With DFT (r2SCAN), we obtain for Y₂Mg₃Al₂ (Cmmm) a bandwidth of hyperbolic dispersion of 0.00 eV and an absorptive part ε2 of the interband dielectric function averaged from 800 to 2500 nm of 48.